Calculated properties

We ran r2SCAN on the lead cobalt fluoride PbCoF4 (C2/m) and found that its GH is 19.65 GPa, its Hill Young's modulus EH is 51.69 GPa, its maximum site-projected spin moment is 2.757 μB, its Poisson's ratio (Voigt–Reuss–Hill average) is 0.316, its longitudinal sound speed in the polycrystalline material is 3.379 km s⁻¹ and its speed of sound (shear waves, polycrystal) is 1.754 km s⁻¹.
When Ta4SiC2P (P-6m2) is calculated with PET-OMat-S (machine-learned potential), the GH is 117.1 GPa, the Hill Young's modulus EH is 297.7 GPa, the elastic stiffness coefficient c11 is 329.1 GPa, the elastic stiffness coefficient c12 is 110.1 GPa, the elastic stiffness coefficient c13 is 187.3 GPa and the elastic stiffness coefficient c33 is 344.0 GPa.
When the indium gallium aluminum nitride InGa4AlN6 (P3) is calculated with PET-OMAD-S (machine-learned potential), the GH is 92.15 GPa, the Hill Young's modulus EH is 234.7 GPa, the elastic stiffness coefficient c11 is 307.7 GPa, the elastic stiffness coefficient c12 is 122.0 GPa, the elastic stiffness coefficient c13 is 90.22 GPa and the elastic stiffness coefficient c33 is 333.2 GPa.
When Cs2La2SSe3 (P3m1) is calculated with SevenNet-l3i5 (machine-learned potential), the GH is 14.18 GPa, the Hill Young's modulus EH is 36.59 GPa, the elastic stiffness coefficient c11 is 51.26 GPa, the elastic stiffness coefficient c12 is 20.94 GPa, the elastic stiffness coefficient c13 is 18.04 GPa and the elastic stiffness coefficient c33 is 45.74 GPa.
We ran PET-OMAD-S (machine-learned potential) on the cadmium mercury zinc sulfide Cd2Hg2ZnS5 (Cm) and found that its GH is 18.69 GPa, its Hill Young's modulus EH is 50.95 GPa, its Poisson's ratio (Voigt–Reuss–Hill average) is 0.363, its longitudinal sound speed in the polycrystalline material is 3.817 km s⁻¹, its speed of sound (shear waves, polycrystal) is 1.770 km s⁻¹ and its elastic-constant Debye temperature TD is 206.6 K.
We ran r2SCAN on the calcium copper cadmium phosphide Ca3Cu2Cd2P4 (P-3m1) and found that its GH is 46.51 GPa, its Hill Young's modulus EH is 114.3 GPa, its elastic stiffness coefficient c11 is 156.0 GPa, its elastic stiffness coefficient c12 is 46.01 GPa and its elastic stiffness coefficient c13 is 35.31 GPa.
When MgHg2Se2Te (Cmc21) is calculated with PBEsol, the GH is 13.17 GPa, the Hill Young's modulus EH is 36.02 GPa, the Poisson's ratio (Voigt–Reuss–Hill average) is 0.367, the longitudinal sound speed in the polycrystalline material is 3.080 km s⁻¹, the speed of sound (shear waves, polycrystal) is 1.410 km s⁻¹ and the elastic-constant Debye temperature TD is 152.8 K.
We ran r2SCAN on α-silver aluminate (3 GPa) and found that its GH is 62.94 GPa, its Hill Young's modulus EH is 169.9 GPa, its elastic stiffness coefficient c11 is 341.7 GPa, its elastic stiffness coefficient c12 is 98.35 GPa and its elastic stiffness coefficient c13 is 76.25 GPa.
When Co4Ni3 intermetallic (P6_3/m) is calculated with MEAM (force field), the GH is 89.08 GPa, the Hill Young's modulus EH is 233.4 GPa, the elastic stiffness coefficient c11 is 335.0 GPa, the elastic stiffness coefficient c12 is 153.8 GPa, the elastic stiffness coefficient c13 is 132.7 GPa and the elastic stiffness coefficient c33 is 334.5 GPa.
We ran PET-OMat-S (machine-learned potential) on Mn5PtNi2 intermetallic (I4/mmm) and found that its GH is 82.69 GPa, its Hill Young's modulus EH is 212.8 GPa, its elastic stiffness coefficient c11 is 215.9 GPa, its elastic stiffness coefficient c12 is 97.93 GPa, its elastic stiffness coefficient c13 is 155.3 GPa and its elastic stiffness coefficient c33 is 331.4 GPa.
When the magnesium cadmium beryllium selenide Mg3Cd2BeSe6 (P3m1) is calculated with PET-OMat-S (machine-learned potential), the GH is 15.02 GPa, the Hill Young's modulus EH is 40.69 GPa, the elastic stiffness coefficient c11 is 63.15 GPa, the elastic stiffness coefficient c12 is 38.35 GPa, the elastic stiffness coefficient c13 is 33.50 GPa and the elastic stiffness coefficient c33 is 86.03 GPa.
When the vanadium chromium selenide V3CrSe8 (P-3m1) is calculated with rVV10 (remark: doubtful), the GH is 21.64 GPa, the Hill Young's modulus EH is 54.08 GPa, the elastic stiffness coefficient c11 is 95.63 GPa, the elastic stiffness coefficient c12 is 11.88 GPa, the elastic stiffness coefficient c13 is 23.08 GPa and the elastic stiffness coefficient c33 is 38.80 GPa.
When the strontium copper antimonide Sr2CuSb (Fm-3m) (cell parameters taken from Sr2AuSb) is calculated with PET-OMat-S (machine-learned potential), the GH is 18.19 GPa, the Hill Young's modulus EH is 45.61 GPa, the elastic stiffness coefficient c11 is 62.86 GPa, the elastic stiffness coefficient c12 is 14.92 GPa, the elastic stiffness coefficient c44 is 15.10 GPa and the Poisson's ratio (Voigt–Reuss–Hill average) is 0.254.
We ran PET-OMat-S (machine-learned potential) on the rhodium germanide RhGe4 (P3_121) and found that its GH is 45.24 GPa, its Hill Young's modulus EH is 116.8 GPa, its elastic stiffness coefficient c11 is 148.6 GPa, its elastic stiffness coefficient c12 is 76.32 GPa, its elastic stiffness coefficient c13 is 55.68 GPa and its elastic stiffness coefficient c33 is 166.0 GPa.
When MgCdC2O6 (R-3) (cell parameters taken from MgFeC2O6) is calculated with PBEsol, the GH is 59.45 GPa, the Hill Young's modulus EH is 159.7 GPa, the elastic stiffness coefficient c11 is 322.2 GPa, the elastic stiffness coefficient c12 is 149.1 GPa and the elastic stiffness coefficient c13 is 129.4 GPa.
We ran PBEsol on the lead mercury telluride PbHg3Te4 (P-43m) and found that its GH is 4.08 GPa, its Hill Young's modulus EH is 11.81 GPa, its elastic stiffness coefficient c11 is 43.48 GPa, its elastic stiffness coefficient c12 is 33.44 GPa, its elastic stiffness coefficient c44 is 3.56 GPa and its Poisson's ratio (Voigt–Reuss–Hill average) is 0.447.